| formula | symmetry | theory | remark | result |
|---|---|---|---|---|
| CsRbSn2Cl6 | P4/mmm | PBEsol | - | volume of the conventional unit cell 332.2 Å³; number of atoms in the cell 10 |
| Na2Au | I4/mcm | PBE | - | volume of the conventional unit cell (12 atoms) 308.3 Å³ |
| Os1 Zn5 | Immm | PBEsol | - | volume of the conventional unit cell 161.2 Å³; number of formula units Z 2; volume per atom 13.43 Å³ |
| hcp Cd | - | r²SCANh | - | volume of the conventional unit cell (2 atoms) 43.38 Å³ |
| tetragonal scheelite BiVO$_4$ | - | PBEsol | - | volume of the conventional unit cell (Z = 4) 302.0 Å³ |
| FeRhPdAl | Pmmm | MACE-MPA-0 (machine-learned potential) | not the ground state | volume of the conventional unit cell (4 atoms) 55.92 Å³ |
| Li1 Mg1 Rb1 Te2 | I-4m2 | PBEsol | - | volume of the conventional unit cell (10 atoms) 311.5 Å³; volume per atom 31.15 Å³ |
| In3 Pd1 Pt12 | P4/mmm | r2SCAN | - | volume of the conventional unit cell (16 atoms) 254.7 Å³ |
| HfNbC | Cm | HSE06 | - | volume of the conventional unit cell 270.3 Å³; number of formula units Z 6; volume per atom 15.02 Å³ |
| C3 Hf4 Mo1 N2 | R-3m | r2SCAN | - | volume of the conventional unit cell (hexagonal axes, Z = 3) 350.7 Å³; volume per atom 11.69 Å³ |
| GaBiS | C2/m | BEEF-vdW | - | volume of the conventional unit cell 365.2 Å³; number of formula units Z 4 |
| SnSb2O6 | C2/c | mBEEF | - | volume of the conventional unit cell (Z = 4) 465.1 Å³ |
| Pb1 Sn4 Te5 | I4/mmm | r2SCAN | - | volume of the conventional unit cell (Z = 2) 658.0 Å³ |
| Te3 Th1 | P2$_1$/m | r²SCAN+D4 | - | volume of the conventional unit cell (Z = 2) 289.4 Å³ |
| N5 Ti4 Zr1 | I4/m | MACE-MPA-0 (machine-learned potential) | - | volume of the conventional unit cell 203.7 Å³; number of formula units Z 2 |
| Cl18 Cs1 Fe1 La1 Zr6 | P-31c | r²SCAN+rVV10 | - | volume of the conventional unit cell 1458 Å³; number of atoms in the cell 54 |